Cu2BeSnS4 in I-42m, no. 121 | r2SCAN | temperature derivative of the valence band maximum energy at 300 K without thermal expansion: -0.03 meV/K | zero-point shift ΔE_VBM without lattice expansion: 13 meV | valence band edge shift at 300 K (fixed lattice): 2 meV
Cd7ZnTe8 in F-43m, no. 216 | r2SCAN | temperature derivative of the valence band maximum energy at 300 K without thermal expansion: 0.14 meV/K | zero-point shift ΔE_VBM without lattice expansion: 22 meV | valence band edge shift at 300 K (fixed lattice): 55 meV
half-Heusler TiPtSn in F-43m, no. 216 | r2SCAN | temperature derivative of the valence band maximum energy at 300 K without thermal expansion: 0.09 meV/K | zero-point shift ΔE_VBM without lattice expansion: 17 meV | valence band edge shift at 300 K (fixed lattice): 34 meV
HgBeSe2 in Pna21, no. 33 | r2SCAN | temperature derivative of the valence band maximum energy at 300 K without thermal expansion: 0.15 meV/K | zero-point shift ΔE_VBM without lattice expansion: 45 meV | valence band edge shift at 300 K (fixed lattice): 73 meV
wurtzite magnesium selenide in P63mc, no. 186 | r2SCAN | slope of the CB edge energy vs. temperature at T = 300 K in a fixed cell: -0.38 meV/K | zero-point renormalization of the conduction band minimum at fixed lattice parameters: -56 meV | fixed-lattice ΔE_CBM(300 K): -140 meV
Ba3SiO5 (tribarium silicate) in I4/mcm, no. 140 | r2SCAN | temperature derivative of the valence band maximum energy at 300 K without thermal expansion: 0.46 meV/K | zero-point shift ΔE_VBM without lattice expansion: 240 meV | valence band edge shift at 300 K (fixed lattice): 324 meV
β-tantalum oxide nitride in P21/c, no. 14 | r2SCAN | slope of the CB edge energy vs. temperature at T = 300 K in a fixed cell: -0.04 meV/K | zero-point renormalization of the conduction band minimum at fixed lattice parameters: -90 meV | fixed-lattice ΔE_CBM(300 K): -94 meV
scheelite-type yttrium vanadate in I41/a, no. 88 | r2SCAN | slope of the CB edge energy vs. temperature at T = 300 K in a fixed cell: -0.39 meV/K | zero-point renormalization of the conduction band minimum at fixed lattice parameters: -337 meV | fixed-lattice ΔE_CBM(300 K): -392 meV
Mg(BF4)2 (magnesium fluoroborate) in C2/m, no. 12 | r2SCAN | slope of the CB edge energy vs. temperature at T = 300 K in a fixed cell: -0.52 meV/K | zero-point renormalization of the conduction band minimum at fixed lattice parameters: -298 meV | fixed-lattice ΔE_CBM(300 K): -393 meV